Formula & Symmetry & Method & CIELAB lightness L* & CIELAB a* & Colour coordinate b* & CIELAB chroma C* \\
\hline
B2 MgAu & Pm$\bar{3}$m & r2SCAN & 95 & 0.00 & 0.00 & 0.00 \\
Ba2Rh2GeSi & P4mm & r2SCAN+rVV10 & 67 & 10 & 1 & 10 \\
TbH3 & Fm-3m & r2SCAN & 69 & 2 & 1 & 2 \\
hexagonal Ta$_4$GaC$_2$S & P$\bar{6}$m2 & r2SCAN & 77 & 9 & 5 & 10 \\
Zr3Ru3Ge2B & P-62m & r2SCAN & 79 & 0.00 & 5 & 5 \\
tetragonal SrMg$_2$GeSi & I4mm & r2SCAN & 76 & -3 & 4 & 4 \\
trigonal Mg$_7$Zn$_2$ & P$\bar{3}$m1 & r2SCAN & 95 & 0.00 & -1 & 1 \\
cubic La$_7$Zn & Fm$\bar{3}$m & r2SCAN & 90 & -1 & -1 & 1 \\
SrNi3B & Imma & r2SCAN & 81 & -1 & 7 & 7 \\
orthorhombic BaAg$_2$ScSe$_4$ & I222 & r2SCAN+rVV10 & 51 & -3 & -14 & 14 \\
NiRu2Al3 & P4/mmm & r2SCAN & 71 & 3 & 2 & 4 \\
orthorhombic Ca$_2$CuZn$_5$ & Cmcm & r2SCAN & 89 & 0.00 & 3 & 3 \\